Computed values

crystal & space group & system & theory & remark & result & observed \\
\hline
tetragonal Fe1 Ga1 Mg1 & #129 & - & DFT (r2SCAN) & - & principal component of the electric field gradient at the magnesium site -1.02 ×10²¹ V/m²; EFG asymmetry (Mg) 0.00; size of the Mg NMR quadrupolar coupling C$_{Q}$ 4.89 MHz; highest Mg NQR frequency 1.47 MHz; principal component of the electric field gradient at the iron site 1.37 ×10²¹ V/m²; EFG asymmetry (Fe) 0.00 & - \\
FeCuAl2 & P4/mmm & - & DFT (r2SCAN) & - & optical reflectivity R at 450 nm 48 %; optical reflectivity R at 550 nm 47 %; optical reflectivity R at 633 nm 58 %; optical reflectivity R at 650 nm 59 % & - \\
YGe (010) grown on cubic C (111) & - & - & r2SCAN+rVV10 & - & shortest interatomic distance across the interface 2.11 angstrom & - \\
Sr2OI2 & Ibam & +1% biaxial strain in the (100) plane & DFT (r2SCAN) & - & ε$_{s}$ 10 & - \\
M-type lutetium orthotantalate & - & Ca on the Ta site (CaTa), 1 in 4 & WC & - & calculated largest energy gap near the Fermi level 3.216 eV; calculated energy separation between the highest filled and lowest empty states 0.000 eV & - \\
NbAu$_{2}$ on top of ZnO (10$\bar{1}$0) & - & - & DFT (r2SCAN) & - & interfacial energy γ 0.25 J/m^2 & - \\
Ca2Pd4CuAs3 & P-4m2 & - & DFT (r2SCAN) & - & colour parameter L* 76; CIELAB a* 1; b* 5; C* value in CIELAB color space 5 & - \\
tetragonal Cl1 Cu1 La1 Nb2 O7 & #123 & - & DFT (r2SCAN) & - & magnetization M 0.0 μB per atom & - \\
rhombohedral Ca1 Cu1 Pd1 Zn1 & #160 & (11$\bar{2}$0) surface plane, 6.4 Å film & vdW-DF-C09 & doubtful & DOS near E$_{F}$ (about ±0.2 eV) 0.376 states/eV per atom & - \\
WSi$_{2}$ (110)/1L arsenene contact & - & - & r2SCAN+rVV10 with HSE06 band edges & this method failed a lab check: a barrier's change between two contacts, against spectra & n-type Schottky barrier height 0.761 eV; p-type Schottky barrier height 1.344 eV & - \\
tetragonal Ho1 Se2 & #129 & (1 0 0) surface plane, terminated by Ho1 Se2 over Ho1 Se2 & DFT (r2SCAN) & - & surface formation energy 0.7 J/m^2 & - \\
rhombohedral calcium titanium trioxide (CaTiO$_{3}$) & #167 & - & DFT (r2SCAN) & - & energy above the ground-state hull 14 meV atom⁻¹; cohesive energy E$_{c}$ 6.49 eV atom⁻¹; ρ 4.03 g/cm³ & CaTiO3 (Pnma): density 4 g/cm³ \\